First-principles data

Within MACE-MPA-0 (machine-learned potential), beta-yttrium disilicate in C2/m, monoclinic is found to have a unit-cell volume of 296.0 Å³ and a number of atoms in the cell of 22.
AgNb3 in Cmmm, orthorhombic was studied in r2SCAN, where its unit-cell volume equals 142.1 Å³ and its number of formula units Z equals 2.
Within PET-OMat-S+D3(BJ) (machine-learned potential), KNa2TlBr3Cl in Pm is found to have a unit-cell volume (8 atoms) of 236.6 Å³.
Al2Pd9Ta in P4/mmm, tetragonal was studied in r2SCAN, where its unit-cell volume equals 177.1 Å³, its number of formula units Z equals 1 and its volume per atom equals 14.76 Å³.
Al6ZrBa in P4/mmm, tetragonal was studied in PBEsol, where its unit-cell volume (Z = 1) equals 161.1 Å³.
Re2Pa in I4_1/amd, tetragonal was studied in r2SCAN, where its unit-cell volume equals 223.6 Å³ and its number of formula units Z equals 4.
VMnAl2 in Imm2 was studied in MACE-MPA-0 (machine-learned potential), where its unit-cell volume (8 atoms) equals 101.7 Å³.
VTi2C in P6_3/mmc, hexagonal was studied in PBEsol, where its unit-cell volume equals 103.3 Å³, its number of formula units Z equals 2 and its volume per atom equals 12.91 Å³.
Within r2SCAN, ZnRh2Ba2 in R-3m, rhombohedral is found to have a unit-cell volume (hexagonal axes, 15 atoms) of 497.7 Å³.
InMg2PSe2 in P6_3mc, hexagonal was studied in r2SCAN+rVV10, where its unit-cell volume equals 934.6 Å³, its number of formula units Z equals 6 and its volume per atom equals 25.96 Å³.
ScYN2 in C2/m, monoclinic was studied in PBEsol, where its unit-cell volume equals 204.3 Å³ and its number of atoms in the cell equals 16.
Zr2WVC4 in R-3m, rhombohedral was studied in PET-MAD-S 1.6 (machine-learned potential), where its unit-cell volume (hexagonal axes) equals 269.5 Å³ and its number of atoms in the cell equals 24.